First-principles data

Ga2TeS in P3m1; G0W0@r2SCAN; calculated G0W0 band gap: 1.74 eV
γ-Y2Si2O7 in P21/c; G0W0@r2SCAN; calculated G0W0 band gap: 7.76 eV
Th2SrBaRb2Cs2O8 in C2/m, no. 12; G0W0@r2SCAN; calculated G0W0 band gap: 4.56 eV
TlPt2Se3 in P-3m1; G0W0@r2SCAN; calculated G0W0 band gap: 0.65 eV